DFT (r2SCAN) predicts that SrAu2Al5 [Immm] has a states at the Fermi level per eV per atom of its element (Sr 4d) of 0.24, a states at the Fermi level per eV per atom of its element (Au 5d) of 0.068 and a states at the Fermi level per eV per atom of its element (Al 3p) of 0.24.
r2SCAN+rVV10 shifted to the HSE06 gap gives MgCd4Se5 [I-4] a refractive index at 589 nm (across c) of 2.67 and a refractive index at 589 nm (along c) of 2.68.
DFT (r2SCAN) gives Ba5In2Al2IrO13Cl [P63/mmc] a formation energy of -2.59 eV/atom.
DFT (r2SCAN) gives BaIrO4 [P-1] (remark: has imaginary modes; without LO-TO splitting) a highest zone-center phonon frequency of 789 cm-1.
PBEsol+DMFT predicts that Li substituting for Cu in CoCuAl [F-43m] (1 in 16) has a largest lasting moment of a d shell in the paramagnet of 0.697 μB and a largest instantaneous moment of a d shell of 1.550 μB.
DFT (r2SCAN) gives TiVCAs [P63mc] a nearest neighbours (V–C) of 2.10 Å, a nearest neighbours (Ti–C) of 2.14 Å and a nearest neighbours (V–As) of 2.51 Å.
DFT-LDA predicts that LiHF2 (lithium hydrogen fluoride) [R-3m] has a bulk modulus of 62 GPa.
r2SCAN+U predicts that NiGa(BO3)2 [P-1] (remark: may be too low, without LO-TO splitting) has a highest phonon frequency of 1338 cm-1.
r2SCAN+rVV10 with HSE06 band edges gives the P63/mmc Zr(10-10)/4H SiC(11-20) interface (remark: this method failed a lab check: a barrier's change between two metals on one substrate) an electron barrier of 1.55 eV and a hole barrier of 1.59 eV.
DFT (r2SCAN) predicts that a ScCuSi(11-21) slab [P-62m] (outermost layer 2 Si, subsurface 2 Sc) has a work function of 4.27 eV.
DFT (r2SCAN) gives Pd2PtAu8 [C2/m] a reflectance (450 nm) of 53 %, a reflectance (550 nm) of 57 %, a reflectance (633 nm) of 61 % and a reflectance (650 nm) of 61 %.
r2SCAN+rVV10 gives Sr6Bi2SbI3 [C2/m] a volume of 39.9 Å³/atom.